DFT results

Holes in AgHgSbSe2 (P21/m) was studied in HSE06 + spin-orbit coupling, where its Seebeck coefficient at 600 K (doping 1e+19 per cm³) equals 231 μV/K, its Seebeck coefficient at 600 K (doping 1e+20 per cm³) equals 112 μV/K and its Seebeck coefficient at 600 K (doping 1e+21 per cm³) equals 69 μV/K. Within HSE06+BSE, C₆H₄BrNO₂ (P1) (2 GPa) is found to have a binding energy of the lowest direct exciton of 2.104 eV and an energy of the lowest bright exciton of 3.033 eV. Within r²SCAN with HSE06 band edges, an yttrium interstitial (Yᵢ) in Y₃Au₃Sb₄ (I4̄3d) (defect formation energy minimized over growth conditions) is found to have a formation energy with Fermi level at valence band top (charge +3) of 3.01 eV, a formation energy with Fermi level at valence band top (charge +2) of 3.75 eV, a formation energy with Fermi level at valence band top (charge +1) of 4.55 eV and a formation energy with Fermi level at valence band top (charge 0) of 5.46 eV. Experiment gives In0.5Ga0.5Sb (alloy, F-43m) a band gap of 0.34 eV. chalcopyrite In₀.₅Ga₀.₅Sb was studied in HSE, where its calculated band gap equals 0.6 eV.